We ran DD-RSH-CAM with spin-orbit coupling on CdHfO3 (Pnma) and found that its computed excess of the least direct gap over the band gap by DD-RSH-CAM is 0.00 eV.
We ran DD-RSH-CAM with spin-orbit coupling on Ga2AlN3 (Imm2, No. 44) and found that its computed excess of the least direct gap over the band gap by DD-RSH-CAM is 0.00 eV.
When brookite (titanium(IV) oxide) is calculated with DD-RSH-CAM, the computed excess of the least direct gap over the band gap by DD-RSH-CAM is 0.00 eV.
We ran DD-RSH-CAM with spin-orbit coupling on NaCd2AlTe4 (Pmn21) and found that its computed excess of the least direct gap over the band gap by DD-RSH-CAM is 0.00 eV.